Simulation summary

## Hf$_3$Co$_2$Si$_3$ (space group Cmcm)
SOGGA results
cell volume (Z = 4): 469.1 Å³

## Au3InBi (space group P3m1)
PET-OMat-S (machine-learned potential) results
cell volume (5 atoms): 119.2 Å³
volume per atom: 23.85 Å³

## CoPtNi$_2$Si$_4$ (space group Pm)
SevenNet-l3i5 (machine-learned potential) results
cell volume: 102.5 Å³
number of atoms in the cell: 8

## InSbS$_3$ (space group Cmc2$_1$)
MACE-MPA-0+D3(BJ) (machine-learned potential) results
cell volume (Z = 4): 476.1 Å³

## Tl$_2$HfBr$_2$I$_4$ (space group C2/m)
PET-MAD-S 1.6 (machine-learned potential) results
cell volume (Z = 2): 683.2 Å³
volume per atom: 37.95 Å³

## Cu$_2$C$_3$S$_3$ (space group P$\bar{1}$)
r2SCAN results
cell volume (16 atoms): 236.7 Å³
volume per atom: 14.79 Å³

## calcium fluoride (space group P4/mmm)
vdW-DF results
cell volume: 43.12 Å³
number of atoms in the cell: 3

## In$_2$GaAlSe$_6$ (space group P$\bar{6}$m2)
AM05 results
cell volume: 244.7 Å³
number of formula units Z: 1

## Hf$_3$NbFe$_4$ (space group P4/mmm)
WC results
cell volume (Z = 1): 118.2 Å³
volume per atom: 14.77 Å³

## CdZnO2 (space group R3m)
MACE-MPA-0 (machine-learned potential) results
cell volume (hexagonal axes, 24 atoms): 350.0 Å³

## TiNb$_2$P (space group Cmcm)
r2SCAN results
cell volume (Z = 4): 262.4 Å³

## SnGeSeTe (space group P2$_1$/m)
LDA results
cell volume: 211.6 Å³
number of atoms in the cell: 8

## bct tin (space group I4/mmm)
r2SCAN results
cell volume: 54.62 Å³
number of atoms in the cell: 2

## ordered NiSi$_{0.75}$Ge$_{0.25}$ (space group Pm)
PET-MAD-S 1.6 (machine-learned potential) results
cell volume: 98.19 Å³
number of atoms in the cell: 8
volume per atom: 12.27 Å³

## KBaSb (space group P6$_3$/mmc)
vdW-DF-C09 results
cell volume (Z = 2): 223.9 Å³
volume per atom: 37.31 Å³

## Rb2PuO2F4 (space group C2/m)
r2SCAN results
cell volume: 320.4 Å³
number of atoms in the cell: 18

## cubic potassium hexafluorosilicate
LDA results
cell volume (Z = 4): 449.0 Å³

## LaRuIrBe$_2$ (space group I4mm)
r2SCAN results
cell volume: 159.9 Å³
number of atoms in the cell: 10

## TaNb (space group Pm-3m)
r2SCAN results
cell volume: 36.10 Å³
number of formula units Z: 1
volume per atom: 18.05 Å³

## Ag$_4$Al (space group I4/m)
r2SCAN results
cell volume: 167.7 Å³
number of formula units Z: 2

## Ni$_2$BC (space group P2$_1$/m)
PET-OMat-S (machine-learned potential) results
cell volume: 65.26 Å³
number of formula units Z: 2

## Zr$_2$WN$_3$ (space group P$\bar{3}$m1)
r2SCAN results
cell volume (6 atoms): 67.93 Å³

## gold dioxide (space group P4$_2$/mnm)
LDA results
cell volume: 70.45 Å³
number of formula units Z: 2
volume per atom: 11.74 Å³

## Nb$_2$Te$_5$ (space group Cmmm)
MACE-MPA-0 (machine-learned potential) results
cell volume (14 atoms): 498.8 Å³

## B2 ScRu (space group Pm-3m)
PBE+D3 results
cell volume (Z = 1): 31.84 Å³

## Y5Pd4Zn (space group P4/mmm)
r2SCAN results
cell volume (Z = 1): 216.5 Å³

## MgZn2-type YRe$_2$
r2SCAN results
cell volume (Z = 4): 222.6 Å³

## LaPdGeC (space group P4/nmm)
PBEsol results
cell volume (Z = 2): 143.3 Å³

## Ta$_3$Ge (space group I$\bar{4}$)
r2SCAN results
cell volume: 553.0 Å³
number of formula units Z: 8
volume per atom: 17.28 Å³

## L12 scandium trialuminide
PBE results
cell volume: 69.20 Å³
number of formula units Z: 1

## Li$_6$Hf$_2$ZrN$_6$ (space group P$\bar{3}$1m)
r2SCAN results
cell volume (15 atoms): 149.4 Å³
volume per atom: 9.960 Å³

## Cs$_2$Sr$_2$AsSb (space group P4mm)
PBEsol results
cell volume: 257.6 Å³
number of formula units Z: 1